Within DFT-r2SCAN, ZnSnSbP [Cc] is found to have an RMS displacement per Cartesian direction of P atoms at 0 K of 5.0 pm, an RMS displacement per Cartesian direction of P atoms at 300 K of 9.5 pm, an RMS displacement per Cartesian direction of Zn atoms at 0 K of 4.8 pm, an RMS displacement per Cartesian direction of Zn atoms at 300 K of 11.1 pm, an RMS displacement per Cartesian direction of Sn atoms at 0 K of 3.9 pm and an RMS displacement per Cartesian direction of Sn atoms at 300 K of 9.8 pm. Within DFT-r2SCAN, CuGa3As2Te2 [P-4m2] is found to have an RMS displacement per Cartesian direction of Te atoms at 0 K of 3.8 pm and an RMS displacement per Cartesian direction of Te atoms at 300 K of 9.5 pm. Within DFT-r2SCAN, Mg6SeS5 [C2/m] is found to have an RMS displacement per Cartesian direction of Mg atoms at 0 K of 6.0 pm, an RMS displacement per Cartesian direction of Mg atoms at 300 K of 9.7 pm, an RMS displacement per Cartesian direction of S atoms at 0 K of 5.1 pm, an RMS displacement per Cartesian direction of S atoms at 300 K of 8.2 pm, an RMS displacement per Cartesian direction of Se atoms at 0 K of 4.1 pm and an RMS displacement per Cartesian direction of Se atoms at 300 K of 8.0 pm. Within DFT-r2SCAN, Pb2ZrTiO6 [No. 107] is found to have an RMS displacement per Cartesian direction of O atoms at 0 K of 6.3 pm, an RMS displacement per Cartesian direction of O atoms at 300 K of 10.6 pm, an RMS displacement per Cartesian direction of Ti atoms at 0 K of 3.8 pm, an RMS displacement per Cartesian direction of Ti atoms at 300 K of 7.0 pm, an RMS displacement per Cartesian direction of Zr atoms at 0 K of 3.3 pm and an RMS displacement per Cartesian direction of Zr atoms at 300 K of 6.8 pm. Within DFT-r2SCAN, GeSi7 [No. 215] is found to have an RMS displacement per Cartesian direction of Si atoms at 0 K of 4.8 pm, an RMS displacement per Cartesian direction of Si atoms at 300 K of 7.7 pm, an RMS displacement per Cartesian direction of Ge atoms at 0 K of 4.0 pm and an RMS displacement per Cartesian direction of Ge atoms at 300 K of 7.7 pm. Y6MoO12 [R-3] was studied in DFT-r2SCAN, where its RMS displacement per Cartesian direction of O atoms at 0 K equals 5.6 pm, its RMS displacement per Cartesian direction of O atoms at 300 K equals 8.1 pm, its RMS displacement per Cartesian direction of Y atoms at 0 K equals 3.6 pm, its RMS displacement per Cartesian direction of Y atoms at 300 K equals 6.9 pm, its RMS displacement per Cartesian direction of Mo atoms at 0 K equals 3.1 pm and its RMS displacement per Cartesian direction of Mo atoms at 300 K equals 6.0 pm. Within DFT-r2SCAN, HgCd3Te4 [No. 115] is found to have an RMS displacement per Cartesian direction of Cd atoms at 0 K of 4.9 pm, an RMS displacement per Cartesian direction of Cd atoms at 300 K of 15.8 pm, an RMS displacement per Cartesian direction of Te atoms at 0 K of 4.3 pm, an RMS displacement per Cartesian direction of Te atoms at 300 K of 13.8 pm, an RMS displacement per Cartesian direction of Hg atoms at 0 K of 4.9 pm and an RMS displacement per Cartesian direction of Hg atoms at 300 K of 19.6 pm. AgCuCdSiSe4 [No. 82] was studied in DFT-r2SCAN, where its RMS displacement per Cartesian direction of Si atoms at 0 K equals 4.9 pm, its RMS displacement per Cartesian direction of Si atoms at 300 K equals 9.8 pm, its RMS displacement per Cartesian direction of Cu atoms at 0 K equals 5.6 pm, its RMS displacement per Cartesian direction of Cu atoms at 300 K equals 15.0 pm, its RMS displacement per Cartesian direction of Se atoms at 0 K equals 4.5 pm and its RMS displacement per Cartesian direction of Se atoms at 300 K equals 11.6 pm.